At the hybrid DFT (HSE06) level, Na14Mg2O9 (No. 147) shows a calculated energy gap of 3.46 eV. At the DFT (PBEsol) level, CdHg4SeTe4 (No. 44) shows a softest optical mode frequency at q = 0 (negative if unstable) of 19.39 cm-1. According to DFT (r2SCAN), SrBi2Al2O7 (No. 155) (T/K = 300) has a 50% thermal conductivity accumulation frequency at 100 nm grain size of 55 cm-1. At the DFT (r2SCAN) level, Ca3IrN3 (No. 63) shows a density of states at the Fermi level of 0.42 per eV per atom. According to r2SCAN+rVV10 shifted to the HSE06 gap, Li2AgLaBr6 (R3) has a n(0) of 1.90, an ε∞ of 3.60, an index of refraction at 589 nm of 1.94, a zero-frequency electronic birefringence Δn(0) of 0.020, a birefringence at a wavelength of 589 nm of 0.022 and a reciprocal dispersive power of 30. At the DFT (r2SCAN) level, ScSn (I41/amd) shows a volume per atom of 22.7 Å^3/atom. According to DFT (r2SCAN), Al9Si2O16(BO3) (Cm) has a stiffness coefficient c44 of 111 GPa, a stiffness coefficient c55 of 82.1 GPa, a stiffness coefficient c66 of 81.8 GPa, a stiffness coefficient c15 of -13.7 GPa, a stiffness coefficient c25 of 1.9 GPa and a stiffness coefficient c35 of -9.8 GPa. According to r2SCANh, PrNdW2N6 (No. 146) has an ε∞ of 10.43, a lowest zone-center optical phonon frequency of 98 cm-1 and a highest Γ-point phonon frequency including LO–TO splitting of 1008 cm-1. At the r2SCAN+rVV10 level, Ho2Te3 (No. 70) shows a bulk elastic modulus of 37 GPa. According to DFT (r2SCAN), Ba8In8O19 (No. 8) (remark: signs depend on the cell's orientation) has a piezoelectric charge coefficient d31 of 3.2 pC/N, a piezoelectric charge coefficient d32 of -5.0 pC/N, a piezoelectric charge coefficient d33 of 0.0 pC/N and a piezoelectric charge coefficient d35 of 2.5 pC/N. According to DFT (r2SCAN), Ca2Ni4Ge3Sb (No. 115) (remark: metallic, and in good metals electrons carry most of the heat) has a B/G ratio of 2.60, a longitudinal elastic wave velocity (vl) of 4.92 km s⁻¹, a transverse acoustic velocity of 2.48 km s⁻¹, a Debye sound velocity vD of 2.78 km s⁻¹, a Debye temperature of 322 K and a theoretical minimum κL of 0.83 W m-1 K-1. At the MS-PBEl level, Hf2TiTaN (No. 123) shows an enthalpy of formation of -0.68 eV/atom.